DFT results

Within r2SCAN+rVV10, MgInNpCl6 (space group P-31c) is found to have a sizes of spin moments (with spin-orbit coupling, Np) of 3.55 μB and a net spin moment (with spin-orbit coupling) of 3.87 μB per formula unit.

LiLaSb (space group P4/nmm) was studied in optB88-vdW, where its net magnetic moment equals 0.00 μB per atom.

Within PBEsol+D3(BJ), potassium aurate (space group C2/m) is found to have a mean electron effective mass of 0.86 electron masses.

Dy2Au2Sn (space group P42/mnm) was studied in r2SCAN, where its field gradient Vzz (Sn) equals 3.88 ×10²¹ V/m² and its field gradient's asymmetry (Sn) equals 0.00.

Na3Ac2(BO3)3 (space group Amm2) was studied in r2SCAN shifted to the HSE06 gap, where its onset of direct absorption at 1 per μm equals 5.64 eV, its calculated onset above band gap equals 0.45 eV, its onset of direct absorption at 10 per μm equals 7.64 eV, its direct absorption at 589 nm equals 0.00 per μm and its efficiency of an ideal solar cell 0.5 μm thick by direct absorption equals 0.0 %.

Within PBEsol+D3, InBP2(11-20) surface (space group P3m1) (5.4 Å film) is found to have a surface electron affinity of 4.58 eV.

Within r2SCAN, Be2Ge2AsP3 (space group C2) is found to have a specific heat at 300 K of 0.488 J/(g K).

Within r2SCAN, an Y3Si5 contact to InGaAs2(001) is found to have an interface energy of 0.00390 J/m².

Ba2InBiO (space group P21/m) was studied in r2SCAN+rVV10, where its shear modulus equals 17.8 GPa, its Young's modulus equals 45.5 GPa, its Poisson ratio equals 0.28, its density equals 6.22 g/cm³, its hydrostatic bulk modulus equals 33.2 GPa and its universal anisotropy index equals 1.2.

TaCo2Al5 (space group I4/mmm) was studied in PBEsol, where its volume equals 13.5 Å³ per atom.

Within r2SCAN+rVV10 and r2SCAN, Sb2O2(CO3) (space group Cm) is found to have a largest longitudinal e of 1.54 C/m², a largest longitudinal d of 62.4 pC/N, a largest shear d of 58.7 pC/N, a size of hydrostatic d of 52.7 pC/N, a largest longitudinal g of 402 mV m/N and a largest thickness coupling k2 of 56.7 %.

Na3Sr2NpS6 (space group C2/m) was studied in r2SCAN+rVV10, where its formation energy equals -1.82 eV per atom.

Mg3Al13 (space group Amm2) was studied in r2SCAN, where its wavelength (dip in reflectance) equals 720 nm and its reflectance (dip in reflectance) equals 82 %.

W2Pb2S5Se3 (space group P3m1) (at 0.5 GPa) was studied in rev-vdW-DF2 (remark: doubtful: this method may have relaxed the cell to another structure than the given one), where its density of states within about 0.4 eV of the Fermi level equals 0.553 states/eV per atom.

Within r2SCAN with HSE06's shift, Se-Sb-Ge-In glass (23 at.% Sb, 9 at.% Ge and 5 at.% In, balance Se) (remark: a learned potential made the glass) is found to have a refractive index at 1550 nm of 2.934.

Within r2SCAN, CuPS3 (space group C2/m) is found to have an electron Frohlich coupling of 0.631, an electron polaron binding of 27 meV, an electron polaron mass of 1.0 m_e, a hole Frohlich coupling of 0.756, a hole polaron binding of 32 meV and a hole polaron mass of 1.7 m_e.

Within r2SCAN+rVV10, C14H16N6NiO4S2 (space group P-1) is found to have a shear modulus of 7.9 GPa, a Young's modulus of 20.3 GPa, a Poisson ratio of 0.28, a density of 1.72 g/cm³, a hydrostatic bulk modulus of 14.6 GPa and a universal anisotropy index of 2.6.

LiNbO2 (space group R3m) was studied in r2SCAN (remark: signs depend on the cell's orientation), where its piezoelectric strain coefficient (d15) equals -32.8 pC/N, its piezoelectric strain coefficient (d22) equals -2.7 pC/N, its piezoelectric strain coefficient (d31) equals -0.5 pC/N and its piezoelectric strain coefficient (d33) equals 0.2 pC/N.

Within PBEsol, HgBi2F8 (space group C2/m) is found to have a lowest optical phonon at the zone centre (negative if imaginary) of 54.91 cm⁻¹.

Within r2SCAN+rVV10 shifted to the HSE06 gap, Cs(NH3)2Cl (space group C2/c) is found to have an onset of direct absorption at 1 per μm of 6.00 eV, a calculated onset above band gap of 0.09 eV, an onset of direct absorption at 10 per μm of 6.93 eV, a direct absorption at 589 nm of 0.00 per μm and an efficiency of an ideal solar cell 0.5 μm thick by direct absorption of 0.0 %.

CdPSe2S (space group C2/m) was studied in HSE06, where its calculated least direct gap equals 2.79 eV and its calculated band gap with spin-orbit coupling equals 2.28 eV.

Ta6Mo (space group I4/mmm) was studied in OFR2, where its volume equals 17.4 Å³ per atom.

Rb2Mg2O3 (space group P21/c) was studied in r2SCAN, where its nearest neighbours (Mg–O) equals 1.98 Å and its nearest neighbours (Rb–O) equals 2.67 Å.

SmCoGe2 (space group Cmcm) was studied in r2SCAN, where its shear modulus equals 53 GPa and its Young's modulus equals 135 GPa.